DFT results

Crystal	Symmetry	System	Method	Remark	Result
Y2Mo1.5Mn0.5O7	Fd-3m	random alloy	hybrid DFT (HSE06)	-	calculated band gap 1.2 eV
Cu$_2$NiSr (11$\bar{2}$0) surface	R3m, #160	10.3 Å film	rVV10	doubtful: it includes the strain energy of another functional's geometry	γ$_{surf}$ 1.1 J m⁻²
alpha-GeTe	R3m, #160	+1.5% shear strain between [0001] and [1-100]	optB88-vdW	-	lowest ω$_{opt}$(Γ) (< 0 if imaginary) 96.19 cm-1
Bi$_2$O$_{13}$P$_4$	C2/c, #15	nitrogen incorporated on the oxygen sublattice, site 4e at 0 0.27 0.25	hybrid DFT (HSE06)	-	(0/+) donor level above the valence band 0.58 eV; (0/+) donor level below the conduction band 5.75 eV; (−/0) acceptor level above the valence band 1.88 eV; (−/0) acceptor level below the conduction band 4.45 eV
LiAuS2	C2/m	(100) surface, 6.7 Å film	DFT (r2SCAN)	-	surface IP 6.3 eV
Tl3VF6	R-3m	-	r²SCAN+U	-	calculated band gap 1.9 eV
tetragonal O$_4$SmV	I4$_1$/amd, #141	at 600 K	DFT (r2SCAN)	-	lattice thermal conductivity (κ$_l$) along [100] 4.0 W/m-K; κ$_L$,b 4.0 W/m-K; c-axis lattice thermal conductivity 5.2 W/m-K
B$_2$BaF$_8$	C2/m, #12	native fluorine interstitial, in the growth that favours it most	r²SCAN with HSE06 band edges	-	E$_{form}$ at the VBM (q = 0) 2.22 eV; E$_{form}$ at the VBM (q = -1) 5.41 eV